Calculated properties

With DFT (r2SCAN), we obtain for As1 B3 O6 (C2, no. 5) a shear modulus of 39.2 GPa, a Young's modulus of 96.0 GPa, a Poisson ratio of 0.23, a density of 3.14 g/cm³, a hydrostatic bulk modulus of 40.6 GPa and a universal anisotropy index of 8.4.